Calculated properties

compound  space group  system  theory  result
In₂Te₂S  C2/m  -  HSE06+SOC  ratio of electrical conductivity to relaxation time at 900 K without doping 9.7e-05 ×10¹⁸ per Ω m s
Bi₃Sb  R3m  -  r2SCAN+rVV10  bulk modulus K 36 GPa
Ba₂SrCaPt  P4/mmm  -  r2SCAN  enthalpy of formation -0.4 eV/atom
SrBi2O4  C2/m  Lu substituting for Bi (site 1 of 2), 1 in 8  r2SCAN+rVV10  unit-cell parameter a 19.01 Å; cell length b 4.315 Å; length of lattice vector c 6.164 Å; average of the 4 shortest interatomic distances from the doping site 2.122 Å; relative change in volume per atom 1.227 %